{"formula": "As16Cd12Mg5Sr7", "sg": "C2/m", "case": "element: Mg", "xc": "a learned potential, harmonic, at constant volume, without any electrons' part, on a structure that the potential relaxed and DFT didn't", "constant-volume heat capacity CV at 298 K (MLIP, harmonic approximation) [J/(mol K)]": 956}
{"formula": "Rh2ZrS5", "sg": "Cmcm", "xc": "PET-MAD, harmonic, at constant volume, on a structure that the potential relaxed and DFT didn't", "constant-volume heat capacity CV at 298 K (MLIP, harmonic approximation) [J/(mol K)]": 178.4}
{"formula": "Ti2V2C3", "sg": "R-3m", "xc": "a learned potential, harmonic, at constant volume, without any electrons' part, on a structure that the potential relaxed and DFT didn't", "constant-volume heat capacity CV at 298 K (MLIP, harmonic approximation) [J/(mol K)]": 121.1}
{"formula": "Sr4CaAl9", "sg": "R-3m", "case": "element: Al", "xc": "a learned potential, harmonic, at constant volume, on a structure that the potential relaxed and DFT didn't", "constant-volume heat capacity CV at 298 K (MLIP, harmonic approximation) [J/(mol K)]": 328}
{"formula": "Mo2N4Zr", "sg": "Pbcm", "xc": "PET-MAD, harmonic, at constant volume, on a structure that the potential relaxed and DFT didn't", "constant-volume heat capacity CV at 298 K (MLIP, harmonic approximation) [J/(mol K)]": 122.5}
{"formula": "La2O6RhY", "sg": "C2/c", "xc": "PET-MAD, harmonic, at constant volume, on a structure that the potential relaxed and DFT didn't", "constant-volume heat capacity CV at 298 K (MLIP, harmonic approximation) [J/(mol K)]": 206}
{"formula": "Bi4O11Ta2", "sg": "P-1", "xc": "a learned potential, harmonic, at constant volume, without any electrons' part, on a structure that the potential relaxed and DFT didn't", "constant-volume heat capacity CV at 298 K (MLIP, harmonic approximation) [J/(mol K)]": 345, "measured": "Bi4O11Ta2 (phase not stated): heat capacity = 363.2 J/(mol K) (298.15 K)"}
{"formula": "Co15Ni2Sn", "sg": "Cmcm", "xc": "a learned potential, harmonic, at constant volume, without any electrons' part, on a structure that the potential relaxed and DFT didn't", "constant-volume heat capacity CV at 298 K (MLIP, harmonic approximation) [J/(mol K)]": 418}